DFT results

| Compound | Symmetry | Theory | Result |
|---|---|---|---|
| NiCoTiSi6 | I4mm | SevenNet-0 (machine-learned potential) | volume of the unit cell 260.3 Å³; number of atoms in the cell 18 |
| magnesium aluminum oxide | Pnma | r2SCAN | volume of the unit cell 274.7 Å³; number of formula units Z 4 |